First-principles data

crystal; space group; case; theory; remark; result
V3O4F2; Pc; -; HSE06; -; maximum absolute site-projected moment within V spheres 1.56 μ_B
YVMnGe₂; I4̄m2, no. 119; -; r2SCAN; -; "saturation magnetization 0.11 T; spin polarization P at the Fermi energy -55 %"
LiInSeS; P3m1, no. 156; -; r2SCAN; -; volume per atom 20 Å3/atom
Ag₂ZnTiS₃Te; Cm, no. 8; -; PBEsol; doubtful; static k value 15
Rb₄Sm₃BiS₈; R3̄m, no. 166; -; r²SCAN+rVV10 shifted to the HSE06 gap; -; "long-wavelength index of refraction 2.27; high-frequency dielectric constant 5.16; refractive index at a wavelength of 589 nm 2.40; birefringence Δn at long wavelengths 0.137; Δn(589 nm) 0.178; Vd 13"
Na2Co(SeO4)2·2H2O; P-1; -; r²SCAN+U; -; "sodium electric field gradient (Vzz) -0.88 ×10²¹ V/m²; electric field gradient asymmetry η at the sodium nucleus 0.61; Na quadrupolar coupling constant CQ (absolute value) 2.22 MHz; highest NQR transition frequency for Na 1.18 MHz; cobalt electric field gradient (Vzz) 10.0 ×10²¹ V/m²; electric field gradient asymmetry η at the cobalt nucleus 0.78"
Lu₂WO₆; P2₁2₁2₁, no. 19; Cl atom occupying an O lattice site (ClO), Wyck. 4a, frac. coords. 0.18 0.64 0.82, most defect-favoring growth limit; r²SCAN with HSE06 band edges; -; formation energy for EF in the middle of the band gap 0.36 eV
Ru₃IrO₈; Immm, no. 71; -; r2SCAN; -; calculated electronic band gap 0.0 eV
Ti₂Pd₃/InGaAs₂(110); -; -; r2SCAN; -; specific interfacial energy 0.54 J/m²
corundum-type Mg₄Ta₂O₉; -; Ta-on-Mg antisite defect (TaMg), 4d (1/3, 2/3, z) with z = 0.31; HSE06; -; "(+3/+2) level relative to the valence band maximum 4.11 eV; (+3/+2) level's depth below the conduction band minimum 1.93 eV; (+2/+1) level relative to the valence band maximum 4.21 eV; (+2/+1) level's depth below the conduction band minimum 1.83 eV; (+1/0) level relative to the valence band maximum 5.01 eV; (+1/0) level's depth below the conduction band minimum 1.03 eV"
MnSiON; Pca21; -; r2SCAN; -; "manganese electric field gradient (Vzz) 5.50 ×10²¹ V/m²; electric field gradient asymmetry η at the manganese nucleus 0.64; Mn quadrupolar coupling constant CQ (absolute value) 43.8 MHz; highest NQR transition frequency for Mn 12.3 MHz; silicon electric field gradient (Vzz) 3.71 ×10²¹ V/m²; electric field gradient asymmetry η at the silicon nucleus 0.26"
Mg2V2O7; P-1; Mg vacancy, site 2i at 0.01 0.29 0.08; r²SCAN with HSE06 band edges; further charges may be stable; "no. of unpaired electrons for defect charge +4 2; no. of unpaired electrons for defect charge +2 2; no. of unpaired electrons for defect charge +1 1; no. of unpaired electrons for defect charge -2 0.00"
CsDyCdTe₃(041) slab; Cmcm, no. 63; -; r²SCAN+rVV10; -; surface energy 0.4 J/m²
garnet-type Co₃Al₂Si₃O₁₂; -; -; r²SCANh; in its own antiferromagnetic order; magnetic moment per atom 0.0 μB/atom
La₂Y₄Sb₃N₂; I4/mmm, no. 139; -; r²SCAN+rVV10; -; "real relative permittivity (n² − k²) at 633 nm 8.2; imaginary permittivity ε″ at 633 nm 6.2"
Sc3As2S; Immm; -; r²SCAN+rVV10; -; "minimum plasma energy over polarizations 4.22 eV; intermediate-to-maximum principal plasma frequency ratio 0.97; solar-weighted absorptance of a planar surface 60 %; visible light transmittance of a film 10 nm thick 43 %; Q_LSP (−ε′/ε″) at 633 nm 0.00; reflectivity R(λ = 633 nm) 32 %"
CsLuS2; R-3m; -; r²SCAN+rVV10; without LO-TO splitting; highest phonon wavenumber at q = 0 (without LO–TO splitting) 289 cm⁻¹
NaFeGe2O6; C2/c; -; r²SCAN+U; -; bulk modulus B0 90 GPa
Ti₆SiTe₂; P6̄2m, no. 189; -; r2SCAN; -; "L* (CIELAB colour) 79; CIE a* -2; CIELAB yellow-blue coordinate b* 9; C* (CIELAB color) 9"
Ba₂SrNbO₆; C2/m, no. 12; -; HSE06; -; calculated Eg (direct) 0.41 eV
La₂Pt₃AgSn₄; P4̄m2, no. 115; -; r2SCAN; -; "abs. cross section per particle volume (small sphere in water, 400–700 nm) 20 μm²/μm³; abs. cross section per particle volume (small sphere in water, 700–1350 nm) 7.9 μm²/μm³"
ZnSc₂O; R3m, no. 160; -; HSE06; -; lowest ω_opt(Γ) (< 0 if imaginary) 112.8 cm⁻¹
ordered Hf₃Zr₀.₅Ti₀.₅N; I4/mmm, no. 139; -; PBEsol+DMFT; -; calculated electronic band gap 0.0 eV
Nb3WMo2; Imma; -; r2SCAN; -; calculated SOC-corrected band gap 0.00 eV